At the AK13 level, orthorhombic ordered In₀.₅Ga₀.₂₅Al₀.₂₅N (Amm2) (ε = +1% along [100], all other strain components zero) shows a median energy of the optical transitions of 7.129 eV.

At the r²SCAN level, gamma-B (at 300 kelvin) shows a median speed (heat carriers along the worst direction) of 6.4 km/s and a median lifetime (heat carriers along the worst direction) of 12 ps.

According to r²SCAN+rVV10, tetragonal CLa₅Te₄ (I4) has an electrons per atom (filled shells, La 5d) of 2.1, an electrons per atom (filled shells, La 4f) of 0.2, a band centre from the Fermi level (filled shells, La 4f) of -2.21 eV, an electrons per atom (filled shells, C 2p) of 3.1, a band centre from the Fermi level (filled shells, C 2p) of -1.88 eV and an electrons per atom (filled shells, Te 5s) of 1.6.

According to the study of a defect (r²SCAN+rVV10, against HSE06's band edges), interstitial O in orthorhombic ordered Sb₂Se₁.₅S₁.₅ (Pmc2₁) has a defect's formation energy in mid-gap, under the growth that favours it of 0.59 eV and an interstitial's formation energy in mid-gap, from its element of -1.41 eV.

At the r²SCAN+rVV10 level, the cubic K₂O(110)/C-type Dy₂O₃(110) interface shows a work of separation of 1.21 J/m², a shortest distance across of 2.13 Å and an interface dipole of -1.36 eV.

According to PET-OMat-S (machine-learned potential), hexagonal GeIrTi (P6̄m2) has a lowest optical phonon at the zone centre (negative if imaginary) of 104.0 cm⁻¹.

According to PET-OMat-S (machine-learned potential), orthorhombic CuPPtS₂ (Cmc2₁) (remark: without LO-TO splitting) has a highest zone-center phonon frequency of 464 cm⁻¹.

At the r²SCAN+rVV10 with HSE06 band edges level, I41/amd TiO2(101) on F-43m ZnS(110) shows a valence offset (film less substrate) of -2.12 eV and a conduction offset (film less substrate) of -1.93 eV.

According to DFT-LDA, tetragonal Au₃Co (I4/mmm) (remark: not the ground state) has an elastic constant C12 of 185.6 GPa, an elastic constant C13 of 185.5 GPa, an elastic constant C33 of 230.4 GPa, an elastic constant C44 of 60.27 GPa, a largest spin moment on one atom of 1.633 μB and a magnetocrystalline anisotropy (positive for an easy axis) of 0.069 meV/atom.

At the r²SCAN level, BiOTeSe2 (P4/nmm) shows a colour CIELAB (L*) of 76, a colour CIELAB (a*) of 1, a colour CIELAB (b*) of 3 and a colour CIELAB (C*) of 3.

According to r²SCAN, cubic MgOY₃ (Pm3̄m) has a rms displacement along one axis at 0 K (Y) of 0.041 Å, a rms displacement along one axis at 0 K (Mg) of 0.058 Å and a rms displacement along one axis at 0 K (O) of 0.059 Å.

According to HSE, KNbO3 (P4mm) (-2% uniaxial strain along [001]) has a lowest optical phonon at the zone centre (negative if imaginary) of -160.6 cm⁻¹.

According to MACE-MPA-0 (machine-learned potential), tetragonal CrNi₈Re (P4/m) has a shear modulus (Hill average) of 110.2 GPa, a Young's modulus (Hill average) of 283.8 GPa, an elastic constant C11 of 343.9 GPa, an elastic constant C12 of 147.2 GPa, an elastic constant C13 of 176.3 GPa and an elastic constant C33 of 315.2 GPa.

At the r²SCAN+rVV10 level, tetragonal As₅Ba₈S (I4̄) shows a states at the Fermi level per eV per atom of its element (Ba 5d) of 0.25, a states at the Fermi level per eV per atom of its element (As 4s) of 0.006, a states at the Fermi level per eV per atom of its element (As 4p) of 1.69 and a states at the Fermi level per eV per atom of its element (S 3p) of 0.072.

According to PBEsol+D3(BJ), trigonal Ba₂Bi₂Ca (P3̄m1) has an elastic Debye temperature of 129.6 K.

At the DD-RSH-CAM level, a P-on-W substitution in 2H-Se₂W shows a transition level above valence band (0/-1) of 0.55 eV and a transition level below conduction band (0/-1) of 0.97 eV.